Crystal  Space group  Functional  Remark  Relative energy vs. P-4m2 ordering [meV per atom]
Al2 Co1 Cr1 Pt2 Ti2  P4mm, No. 99  r2SCAN  doubtful: it includes the strain energy of another functional's geometry  81.30